Computed values

| formula | space group | theory | result |
|---|---|---|---|
| C₉H₁₃NO₃S₂ | Pmn2₁ | r2SCAN+rVV10 | electron DOS effective mass 2.9 m_0; 300 K effective density of conduction-band states N_C 1.2e+20 cm^-3; CB1–CB2 separation 0.05 eV; hole effective mass 13 m_0; hole DOS effective mass 9.5 m_0; valence band effective density of states N_v at 300 K 7.3e+20 cm^-3 |
| C19H14Cl2O2 | P-1 | r2SCAN+rVV10 | electron DOS effective mass 9.3 m_0; 300 K effective density of conduction-band states N_C 7.2e+20 cm^-3; CB1–CB2 separation 0.01 eV; hole effective mass 14 m_0; hole DOS effective mass 8.7 m_0; valence band effective density of states N_v at 300 K 6.5e+20 cm^-3 |
| Ba₂PbB₆O₁₂ | R3̄c | DFT (r2SCAN) | electron DOS effective mass 3.7 m_0; 300 K effective density of conduction-band states N_C 1.8e+20 cm^-3; CB1–CB2 separation 0.11 eV; hole effective mass 3.4 m_0; hole DOS effective mass 3.0 m_0; valence band effective density of states N_v at 300 K 1.3e+20 cm^-3 |
| C₈H₈O₂ | P1̄ | r2SCAN+rVV10 | electron DOS effective mass 3.3 m_0; 300 K effective density of conduction-band states N_C 1.5e+20 cm^-3; CB1–CB2 separation 0.47 eV; hole effective mass 2.8 m_0; hole DOS effective mass 7.6 m_0; valence band effective density of states N_v at 300 K 5.2e+20 cm^-3 |
| rock-salt SrS | Fm-3m | r2SCAN+rVV10 | electron DOS effective mass 1.0 m_0; 300 K effective density of conduction-band states N_C 2.6e+19 cm^-3; CB1–CB2 separation 3.81 eV; hole effective mass 0.93 m_0; hole DOS effective mass 2.1 m_0; valence band effective density of states N_v at 300 K 7.5e+19 cm^-3 |
| C₅H₅NS | P2₁/c | r2SCAN+rVV10 | electron DOS effective mass 5.6 m_0; 300 K effective density of conduction-band states N_C 3.3e+20 cm^-3; CB1–CB2 separation 0.00 eV; hole effective mass 3.9 m_0; hole DOS effective mass 4.6 m_0; valence band effective density of states N_v at 300 K 2.5e+20 cm^-3 |
| strontium hafnium vanadium oxide SrHfVO₅ | C2/c | r2SCAN+U | electron DOS effective mass 1.2 m_0; 300 K effective density of conduction-band states N_C 3.5e+19 cm^-3; energy of the next same-spin conduction band above the lowest conduction band 0.15 eV; E_CBM(opposite spin) − E_CBM 0.76 eV; hole effective mass 3.8 m_0; hole DOS effective mass 2.9 m_0 |
| barium indium arsenide BaIn₂As₂ | P2/m | r2SCAN+rVV10 | electron DOS effective mass 0.13 m_0; 300 K effective density of conduction-band states N_C 1.2e+18 cm^-3; CB1–CB2 separation 0.23 eV; hole effective mass 0.35 m_0; hole DOS effective mass 0.46 m_0; valence band effective density of states N_v at 300 K 7.9e+18 cm^-3 |
| Gd₅O₄(TeO₃)₂Cl₃ | C2/m | DFT (r2SCAN) | electron DOS effective mass 3.7 m_0; 300 K effective density of conduction-band states N_C 1.8e+20 cm^-3; energy of the next same-spin conduction band above the lowest conduction band 0.04 eV; hole effective mass 2.4 m_0; hole DOS effective mass 5.2 m_0; valence band effective density of states N_v at 300 K 3e+20 cm^-3 |
| potassium lutetium cobalt oxide KLuCoO₃ | Cmcm | r2SCAN+U | electron DOS effective mass 6.1 m_0; 300 K effective density of conduction-band states N_C 3.8e+20 cm^-3; energy of the next same-spin conduction band above the lowest conduction band 0.15 eV; hole effective mass 2.4 m_0; hole DOS effective mass 4.0 m_0; valence band effective density of states N_v at 300 K 2e+20 cm^-3 |
| Rb2CuPu3O12 | P-1 | DFT (r2SCAN) | electron DOS effective mass 1.9 m_0; 300 K effective density of conduction-band states N_C 6.5e+19 cm^-3; energy of the next same-spin conduction band above the lowest conduction band 0.38 eV; E_CBM(opposite spin) − E_CBM 0.45 eV; hole effective mass 5.2 m_0; hole DOS effective mass 4.4 m_0 |
| Na2LiCrCl6 | R3 | r2SCAN+U | electron DOS effective mass 6.2 m_0; 300 K effective density of conduction-band states N_C 3.8e+20 cm^-3; energy of the next same-spin conduction band above the lowest conduction band 0.02 eV; E_CBM(opposite spin) − E_CBM 1.39 eV; hole effective mass 6.6 m_0; hole DOS effective mass 7.0 m_0 |